Q: What does r2SCAN give for orthorhombic Sc₅Sn₃ (Pbam, orthorhombic)?
A: The cell volume V is 384.5 Å³, the number of formula units Z is 2 and the volume per atom is 24.03 Å³.

Task: estimate the r2SCAN result for rhombohedral Zn₃InN₃ (R3m, rhombohedral).
Answer: unit cell volume (hexagonal axes) 268.8 Å³ and number of formula units Z 3

Task: estimate the SevenNet-l3i5 (machine-learned potential) result for tetragonal Y₂ScBN₄ (I4/mmm, tetragonal).
Answer: volume of the conventional unit cell (16 atoms) 200.5 Å³

Task: estimate the r2SCAN result for PtNi5 (P2/m).
Answer: unit cell volume (Z = 1) 68.66 Å³

Task: estimate the HSE06 result for trigonal SrInSnH (P3m1, trigonal).
Answer: cell volume (4 atoms) 99.22 Å³

Q: What does BLYP give for rock-salt EuS (Fm-3m)?
A: The conventional cell volume (8 atoms) is 214.8 Å³.

Task: estimate the r2SCAN result for monoclinic NiAg₃ (C2/m, monoclinic).
Answer: unit-cell volume (Z = 2) 124.7 Å³

Task: estimate the r2SCAN result for Sn3SiO8 (P3m1).
Answer: unit cell volume 303.0 Å³ and number of formula units Z 1